At the r2SCAN with independent particles and G0W0's gap, where absorption reaches 1 per μm level, NbMg$_6$O$_8$ in Cmmm (remark: by direct transitions alone, 2.47 eV above the indirect gap) shows a photon energy at which the absorption coefficient reaches 1 μm⁻¹ of 4.54 eV.